r2SCAN gives CsScHgF6 [P312] a volume per atom of 21.0 Å³ per atom.
rev-vdW-DF2 predicts that tellurium incorporated on the iodine sublattice (Te_{I}) (site 2 of 3) in GeI2 [No. 166] (doped with 16.7% tellurium) has an a of 4.143 Å, a lattice parameter c of 20.71 Å, an average distance from the dopant site to its 3 nearest neighbors of 2.821 Å and a per-atom volume change ΔV/V0 of -4.625 %.
r2SCAN+U+rVV10 gives Cl9Cs3Fe2 [No. 194] a Curie-Weiss temperature θCW of -8.0 K.
r2SCAN predicts that Ag2LaZn [No. 63] has an average Bader charge of La of 1.50 e, an average Bader charge of Ag of -0.64 e and an average Bader charge of Zn of -0.21 e.